Computed values

* O5Sr2Ti2 (space group P42/mmc), wavelength: 633, thickness: 10: r2SCAN meta-GGA redness a* 3, yellowness b* -12, chroma C* 12, share of sunlight that a flat surface absorbs 68 %, transmittance of daylight through a film 10 nm thick 94 %, width of the hyperbolic range of photon energy 0.51 eV